Simulation summary

Within r2SCAN meta-GGA, tetragonal RbClF4 (P4/m) is found to have a unit cell volume of 117.7 Å³ and a number of atoms in the cell of 6.
Within r2SCAN meta-GGA, rhombohedral RaF4 (R-3m) is found to have a volume of the conventional unit cell (hexagonal axes) of 226.1 Å³ and a number of atoms in the cell of 15.
tetragonal SrAuZn2Ga (I4mm) was studied in r2SCAN meta-GGA, where its volume of the unit cell equals 207.2 Å³, its number of formula units Z equals 2 and its volume per atom equals 20.72 Å³.
monoclinic Li2ScInBr6 (C2/m) was studied in r2SCAN+rVV10, where its cell volume V equals 1061 Å³ and its number of atoms in the cell equals 40.
Within DFT (PBEsol), YGaO2Se (P4mm) is found to have a cell volume V of 80.88 Å³, a number of atoms in the cell of 5 and a volume per atom of 16.18 Å³.
tetragonal KAuSe2 (P4/mbm) was studied in HISS, where its volume of the conventional unit cell (8 atoms) equals 225.8 Å³ and its volume per atom equals 28.22 Å³.
Within r2SCAN meta-GGA, monoclinic TiP2O7 (C2/c) is found to have a unit cell volume (Z = 4) of 453.2 Å³ and a volume per atom of 11.33 Å³.
InGaSe3 (P63/mmc) was studied in r2SCAN meta-GGA, where its unit cell volume equals 249.2 Å³, its number of atoms in the cell equals 10 and its volume per atom equals 24.92 Å³.
MgRhAl (P-62m) was studied in BLYP, where its conventional cell volume (Z = 3) equals 153.1 Å³.
Within r2SCAN meta-GGA, hexagonal LuTeH (P-6m2) is found to have a unit-cell volume of 55.23 Å³ and a number of formula units Z of 1.
Within r2SCAN meta-GGA, orthorhombic Sr4Co2Fe2O11 (Pmm2) is found to have a volume of the unit cell (19 atoms) of 227.8 Å³.
Within DFT (PBEsol), Cs4Au4I7Br5 (Cmm2) is found to have a conventional cell volume of 1486 Å³, a number of atoms in the cell of 40 and a volume per atom of 37.15 Å³.
triclinic Zr5Mo (P-1) was studied in PET-OMat-S (machine-learned potential), where its unit cell volume (6 atoms) equals 131.0 Å³.
orthorhombic Ba2ZnS3 (Pnma) was studied in HSE06 hybrid DFT, where its cell volume equals 645.1 Å³ and its number of formula units Z equals 4.
rock salt CaS was studied in MS2, where its unit cell volume equals 185.1 Å³ and its number of atoms in the cell equals 8.
Within EAM (force field), Co2PtPd (Cmmm) is found to have a conventional cell volume of 103.6 Å³ and a number of formula units Z of 2.
trigonal Cs2LiInF6 (P-3m1) was studied in DFT (PBEsol), where its cell volume V (10 atoms) equals 182.5 Å³.
monoclinic Ba2Mg2BiAsH2 (P2_1/m) was studied in PET-OMAD-S (machine-learned potential), where its cell volume V (Z = 2) equals 380.9 Å³.
Within r2SCAN meta-GGA, orthorhombic Si2Ge3 (Imma) is found to have a volume of the conventional unit cell of 432.3 Å³, a number of formula units Z of 4 and a volume per atom of 21.61 Å³.
Within r2SCAN meta-GGA, tetragonal Sc2Pt2Au (P4/mbm) is found to have a conventional cell volume (10 atoms) of 183.2 Å³.
rhombohedral ErBiTe3 (R3m) was studied in r2SCANh, where its unit cell volume (hexagonal axes) equals 525.1 Å³ and its number of formula units Z equals 3.
Within SevenNet-l3i5 (machine-learned potential), monoclinic CuSnZn2O4 (C2/m) is found to have a unit-cell volume (Z = 2) of 214.3 Å³ and a volume per atom of 13.39 Å³.
tetragonal Ni2PCl (P-4m2) was studied in DFT (PBE), where its unit cell volume equals 63.77 Å³, its number of atoms in the cell equals 4 and its volume per atom equals 15.94 Å³.
orthorhombic YCo2Si (Cmcm) was studied in r2SCAN meta-GGA, where its volume of the conventional unit cell (16 atoms) equals 242.7 Å³.
triclinic Pb(H2SO4)(HSO4)2 (P-1) was studied in r2SCAN+rVV10, where its unit cell volume (Z = 2) equals 472.0 Å³ and its volume per atom equals 11.80 Å³.
Within MACE-MPA-0 (machine-learned potential), rhombohedral EuCa6 (R-3) is found to have a unit cell volume (hexagonal axes) of 885.7 Å³, a number of formula units Z of 3 and a volume per atom of 42.18 Å³.
Within HSEsol, orthorhombic Ba2ZnAs2 (Ibam) is found to have a unit-cell volume (20 atoms) of 594.8 Å³.
Within r2SCAN+rVV10, monoclinic Ca4NF5 (P2/m) is found to have a unit cell volume (10 atoms) of 140.7 Å³.
orthorhombic TaNbC (Pmc2_1) was studied in PET-OMat-S (machine-learned potential), where its cell volume V (12 atoms) equals 169.1 Å³.
orthorhombic Ba2Ta2O7 (Imma) was studied in r2SCAN+D3(BJ)-ATM, where its cell volume (Z = 4) equals 648.5 Å³.
Within r2SCAN+D4, monoclinic Mg2C3 (C2/m) is found to have a unit cell volume (10 atoms) of 107.6 Å³.
Within optPBE-vdW, tetragonal ZrPdCuIn (P4_2/mmc) is found to have a volume of the unit cell (Z = 2) of 141.8 Å³.